[r2SCAN+D4] GaTeBr3Cl4 (Cm): V/N = 34 Å³/atom
[r2SCAN+rVV10] Ba2AcAu3Si3 (Amm2): V/N = 26 Å³/atom
[r2SCAN+rVV10] zinc carbodiimide (P3₁21, No. 152): heat of formation = -0.1 eV/atom
[r2SCAN+rVV10] LaCuC2 (Amm2): total magnetic moment per atom = 0.0 μ_B/atom
[r2SCAN+rVV10] BeThSi (P6₃/mmc, No. 194): D_calc = 7.86 g/cm3, cohesion energy = 5.71 eV/atom, electronic density of states at the Fermi level N(EF) = 0.184 per eV per atom
[PBEsol] NiAs-type palladium monotelluride: a = 4.160 angstrom, c-axis lattice parameter = 5.612 angstrom, D_calc = 9.243 g/cm3, average nearest-neighbour interatomic distance = 2.781 angstrom, min. Te–1NN distance = 2.781 angstrom, longest center-to-vertex distance in the Te coordination polyhedron = 2.781 angstrom; vs experimental value: a = 4.13, c = 5.66 Å (NiAs type), density = 9.18 g/cm³ (kotulskite, nickeline type)
[r²SCAN] ordered Ba₀.₅Sr₀.₅VO₃ (P4/mmm, No. 123): maximum on-site magnetic moment = 0.83 μB, μ_0M_s = 0.20 T, absolute value of the spin polarization at EF = 100 %, lowest energy among non-FM spin configurations, referenced to FM = 10 meV per magnetic atom
[GLLB-SC] Al₃P₂Sb (I4̄m2, No. 119), +1.6% biaxial strain in the (001) plane, other dimensions held (remark: doubtful): reciprocal of the direction-averaged inverse hole effective mass = 0.314 m₀
[r2SCAN+rVV10] GaZn₂AgTe₄ (I4̄2m, No. 121): V/N = 29 Å³/atom
[HSE06] TaAlEu₂O₆ (Fm3̄m, No. 225): heat of formation = -3.1 eV/atom
[PBEsol] ceria (ceric oxide) (Fm3̄m, No. 225), -0.75% biaxial strain in the (001) plane (remark: doubtful): me* = 3.07 m₀
[r²SCAN] AcPrO₂Te (Cmcm, No. 63) (remark: 4f moments left out): total magnetic moment per atom = 0.0 μ_B/atom